Task: estimate the HSE06 result for Zr2Co (I4/mcm) (remark: in its own antiferromagnetic order).
Answer: magnetic moment 0.00 μB/formula unit

Task: estimate the r2SCAN result for KFeB3As (I4/mmm).
Answer: magnetic moment 0.00 μB/formula unit

Q: What does rev-vdW-DF2 give for MnN2O2 (P-3m1) (remark: another spin order may be lower)?
A: The magnetic moment is 3.0 μB/formula unit.

Q: What does r2SCAN give for MnCo5Ga2 (I4/mmm)?
A: The magnetic moment is 10.39 μB/formula unit.